{"compound": "orthorhombic BaH2", "method": "DFT-PBE", "cell volume V (Z = 4) [Å³]": 222.4}
{"compound": "Sr2CaGeTe4", "space_group": "P2/m, monoclinic", "method": "DFT (r2SCAN)", "cell volume V (Z = 1) [Å³]": 270.5}
{"compound": "Tl2YCuTe3", "space_group": "P63/mmc", "method": "r²SCAN+rVV10", "cell volume V [Å³]": 435.3, "number of formula units Z": 2}
{"compound": "Sn3SeTe2", "space_group": "P-3m1, trigonal", "method": "PET-OMat-S (machine-learned potential)", "cell volume V [Å³]": 186.4, "number of formula units Z": 1, "volume per atom [Å³]": 31.06}
{"compound": "CoPd2Se6", "space_group": "C2/m, monoclinic", "method": "r²SCAN+rVV10", "cell volume V (Z = 2) [Å³]": 373.9}
{"compound": "LiRh", "space_group": "P-6m2, hexagonal", "method": "DFT (r2SCAN)", "cell volume V (Z = 1) [Å³]": 26.55}
{"compound": "InAlP2", "space_group": "Pmc2_1, orthorhombic", "method": "GFN1-xTB (tight binding)", "cell volume V [Å³]": 189.9, "number of formula units Z": 2, "volume per atom [Å³]": 23.73}
{"compound": "Mg3ZnO4", "space_group": "P3m1, trigonal", "method": "PET-OMAD-S (machine-learned potential)", "cell volume V [Å³]": 95.11, "number of formula units Z": 1}
{"compound": "MgMnTi2O6", "space_group": "R3, rhombohedral", "method": "PBE+U", "cell volume V (hexagonal axes, 30 atoms) [Å³]": 326.1}
{"compound": "LiAgZnSiSe3Te", "space_group": "P1, triclinic", "method": "DFT-PBEsol", "cell volume V [Å³]": 192.0, "number of atoms in the cell": 8}
{"compound": "Cu2CdGeSeS3", "space_group": "Cm", "method": "DFT (r2SCAN)", "cell volume V [Å³]": 328.8, "number of formula units Z": 2}
{"compound": "NaMnP", "space_group": "P4/nmm", "method": "DFT (r2SCAN)", "cell volume V (Z = 2) [Å³]": 112.3}